First-principles data

Within OFR2, SrAl6Zn4 [P-6m2] is found to have a volume of the conventional unit cell (11 atoms) of 193.5 Å³.
Al3PSb2 [I-4m2] was studied in PBEsol, where its unit cell volume equals 312.8 Å³ and its number of atoms in the cell equals 12.
Sr3CaAg6In2 [Pm] was studied in GAM, where its cell volume V equals 349.5 Å³ and its number of formula units Z equals 1.
TiGeSi [Cmmm] was studied in rev-vdW-DF2, where its cell volume V (12 atoms) equals 186.3 Å³.